Computed values

| Crystal | Space group | Functional | Calculated smallest direct band-gap energy Eg,dir [eV] |
|---|---|---|---|
| cesium azide (CsN3) | C2/m, monoclinic | r2SCAN+rVV10 | 4.90 |